Simulation summary

## L10 CuAu (space group P4/mmm), +1% biaxial strain parallel to (001)
PBEsol results
remark: without LO-TO splitting
top zone-centre optical mode: 202 1/cm

## Hg₂SbF₇ (space group Cmcm)
HSE06 results
calculated band-gap energy: 3.75 eV

## ZrInN2 (space group P4/mmm)
LDA results
remark: doubtful: it includes the strain energy of another functional's geometry
mixing energy relative to ZrN and InN in the Fm3̄m structure: 192.6 meV/atom

## Li₂TlSb (space group Fm3̄m)
PET-OMAD-S (machine-learned potential) results
ΔE_f: -0.43 eV atom⁻¹

## Th3P4-type La₃Te₄
r2SCAN+rVV10 results
La EFG V_zz: 3.90 10²¹ V/m²
EFG asymmetry parameter η at La: 0.00
highest ¹³⁹La NQR frequency: 4.16 MHz
C_Q(¹³⁹La): 19.42 MHz

## MnAgCs₂Cl₆ (space group I4/mmm)
PBE results
magnetization M: 0.40 μ_B/atom

## LaNaGeS₄ (space group P2₁/m)
r2SCAN results
magnetization M: 0.00 μ_B/atom

## BaPbF4 (space group I41/amd)
HSE06 results
calculated band-gap energy: 6.14 eV

## Sn₂GaEu₂Li (space group P3m1)
r2SCAN+rVV10 results
incompressibility: 42 GPa

## InCuBa₂H₄ (space group Amm2)
r2SCAN results
D_calc: 4.99 g/cc
signed distance to the hull of all other phases (positive above): 108 meV/atom
cohesive energy E_c: 2.87 eV atom⁻¹
electronic DOS g(E_F): 0.20 per eV per atom

## rock-salt CsF (space group Fm-3m)
HSE06 results
calculated band-gap energy: 7.26 eV
lab value: band gap 10.0 eV

## cubic K₃Sb
SCAN results
calculated band-gap energy: 1.31 eV
lab value: band gap 1.4 eV (cubic, p-type photocathode)

## Fe₂RbCl₆ (space group P6̄m2)
r2SCAN+U results
maximum atomic magnetic moment μ_max: 3.88 μB
μ_0M_s: 0.00 T
energy advantage of parallel spin alignment over the best alternative arrangement: -2 meV per magnetic atom

## TaTl₃Se₄ (space group I4̄3m)
HSE06 results
calculated lowest direct bandgap: 2.91 eV

## Cu₂Ca₃P₂S (space group R3̄m)
r2SCAN+rVV10 results
ΔE_f: -1.37 eV atom⁻¹

## W₃TaB₄ (space group Pmm2)
r2SCAN results
calculated band-gap energy: 0.00 eV